Simulation summary

We ran r2SCAN on monoclinic Cu2SSeTeZr (space group C2/m) and found that its energy of formation is -0.84 eV/atom.
We ran PBEsol on HSE06 bands + SOC on rhombohedral AsKSn (space group R3m) and found that its electron mobility at 300 K (mean over directions) is 1536 cm²/(V s), its electron mobility at 300 K (in the basal plane) is 1819 cm²/(V s), its electron mobility at 300 K (along c) is 968.9 cm²/(V s), its hole mobility at 300 K (mean over directions) is 89.00 cm²/(V s), its hole mobility at 300 K (in the basal plane) is 31.74 cm²/(V s) and its hole mobility at 300 K (along c) is 203.5 cm²/(V s).
When monoclinic CInNa2O7P (space group P21/m) is calculated with r2SCAN, the bulk modulus is 46 GPa.
We ran r2SCAN on monoclinic LaNaNbO6Sc (space group C2/m) and found that its mean electron mass is 0.94 m_e.